{"formula": "CdHg2Te3", "sg": "C2", "xc": "PBEsol", "unit cell volume (12 atoms) [Å³]": 360.7, "volume per atom [Å³]": 30.06}
{"formula": "Ga2PAs", "sg": "P3m1", "xc": "PBE", "unit cell volume [Å³]": 88.94, "number of formula units Z": 1}
{"formula": "trigonal RbAlSbH", "sg": "#156", "xc": "HSE06", "unit cell volume (Z = 1) [Å³]": 107.9}
{"formula": "trigonal GaAl3NAs3", "sg": "#156", "xc": "GFN1-xTB (tight binding)", "unit cell volume (8 atoms) [Å³]": 157.1}
{"formula": "ZrAgAl", "sg": "P-6m2", "xc": "r2SCAN-L", "unit cell volume [Å³]": 56.04, "number of atoms in the cell": 3}
{"formula": "SrCa2CdO4", "sg": "I4/mmm", "xc": "HSE06", "unit cell volume [Å³]": 230.9, "number of formula units Z": 2, "volume per atom [Å³]": 14.43}
{"formula": "chalcopyrite MgSiAs2", "sg": "I-42d", "xc": "r2SCAN", "unit cell volume (Z = 4) [Å³]": 374.2, "volume per atom [Å³]": 23.39}
{"formula": "Co2RuSn3", "sg": "Pmma", "xc": "r2SCAN", "unit cell volume [Å³]": 216.5, "number of atoms in the cell": 12}
{"formula": "monoclinic Mn3Fe8AlS16", "sg": "#6", "xc": "r2SCAN", "unit cell volume (28 atoms) [Å³]": 499.2}
{"formula": "alpha-Co2Si", "xc": "r2SCAN", "unit cell volume [Å³]": 125.3, "number of formula units Z": 4, "volume per atom [Å³]": 10.44}
{"formula": "cubic KPb15Se16", "sg": "#229", "xc": "r2SCAN+rVV10", "unit cell volume (Z = 2) [Å³]": 1848}
{"formula": "rhombohedral HfNbC2", "sg": "#166", "xc": "MACE-MPA-0 (machine-learned potential)", "unit cell volume (hexagonal axes, 12 atoms) [Å³]": 142.9, "volume per atom [Å³]": 11.91}
{"formula": "triclinic (C4H6O4)(HCl)2", "sg": "#2", "xc": "r2SCAN+D4", "unit cell volume [Å³]": 202.1, "number of atoms in the cell": 18}
{"formula": "trigonal TiWN", "sg": "#156", "xc": "PBEsol", "unit cell volume (3 atoms) [Å³]": 35.76}
{"formula": "tetragonal PrIn2Bi", "sg": "#123", "xc": "r2SCAN", "unit cell volume (Z = 1) [Å³]": 112.5}
{"formula": "ScPtZn2", "sg": "Pmmn", "xc": "r2SCAN", "unit cell volume (Z = 2) [Å³]": 124.6}